We ran the study of a defect (r²SCAN, along one configuration coordinate) on Sb_S in CuCdAlS3 (space group No. 8) and found that its width of the defect's emission band at half its height, at 300 K is 0.25 eV and its defect's Huang-Rhys factor is 6.7.